Calculated properties

We ran r2SCAN on NpRh3Tl3S8 in R-3m and found that its formation energy is -0.79 eV per atom.
When IrCoBaO6 in P312 is calculated with r2SCAN+U, the calculated least direct gap is 0.35 eV.
When the 121Sb Mössbauer effect in Bi2Sc3Sb in Immm is calculated with r2SCAN+rVV10, the isomer shift against InSb (Sb) is 1.35 mm/s, the quadrupole coupling (Sb) is -0.60 mm/s, the field gradient Vzz (Sb) is 1.37 ×10²¹ V/m² and the field gradient's asymmetry (Sb) is 0.03.
When InAsO4 in I41/a is calculated with r2SCAN, the elastic constant (C16) is 0.9 GPa.
When WMo4Ge3 in I4/mcm is calculated with PET-MAD-S 1.6 (machine-learned potential), the elastic constant C44 is 88.74 GPa, the Poisson's ratio (Hill average) is 0.277, the longitudinal speed of sound in a polycrystal is 5.631 km/s, the transverse speed of sound in a polycrystal is 3.127 km/s and the elastic Debye temperature is 419.8 K.
We ran r2SCAN on Cu5Pt6Ni in P2/m and found that its plasma frequency is 5.52 eV, its rms Fermi velocity is 4.92 ×10⁵ m/s, its resistivity times mean free path is 9.80 ×10⁻¹⁶ Ω m², its lowest plasma frequency is 5.04 eV, its highest plasma frequency is 5.94 eV and its resistivity times mean free path along best axis is 8.15 ×10⁻¹⁶ Ω m².
We ran r2SCAN on Ba4(CN2)N2 in Pnma and found that its energy above hull is 0.0 meV/atom, its cohesive energy is 4.65 eV/atom and its density is 5.18 g/cm³.
When amorphous Si0.63B0.19P0.1La0.08O1.915 is calculated with r2SCAN+rVV10 (remark: a learned potential made the glass), the electronic dielectric constant is 2.30 and the static dielectric constant is 4.68.
We ran r2SCAN on BeZnSi2N4 in I-4 (for T = 600 K) and found that its frequency below which heat is carried (50%) is 109 cm-1 and its frequency below which heat is carried (90%) is 406 cm-1.
When a (010) slab of GaInP2 in Cm (d_slab = 8.0 Å) is calculated with HSE06, the calculated smallest direct gap is 2.305 eV. As measured, bulk Ga0.5In0.5P (alloy, F-43m) has a band gap of 1.9 eV (298 K, direct, disordered, lattice-matched to GaAs, spectroscopic ellipsometry).
We ran r2SCAN+U on MgV2O10P2 in C2/m and found that its elastic constant (C44) is 20.3 GPa, its elastic constant (C55) is 34.4 GPa, its elastic constant (C66) is 83.7 GPa, its elastic constant (C15) is -6.2 GPa, its elastic constant (C25) is -3.0 GPa and its elastic constant (C35) is 2.3 GPa.
We ran AMSET without the carriers' screening of phonons (r2SCAN's bands fitted to HSE06's, with spin-orbit coupling) on Zn2SbAs in Pca21 (temperature: 600, bands: hse06, carriers: holes, doping: 19) and found that its mobility of holes at 600 K by AMSET is 204 cm²/(V s), its mobility of holes at 600 K by AMSET along the second-best axis is 131 cm²/(V s), its share of polar phonons in the pure crystal's scattering of holes at 600 K is 97 %, its rate at which polar phonons scatter holes in the pure crystal at 600 K is 30.2 per ps, its mobility with 10¹⁹ holes per cm³ at 600 K by AMSET is 165 cm²/(V s) and its conductivity with 10¹⁹ holes per cm³ at 600 K by AMSET is 264 S/cm.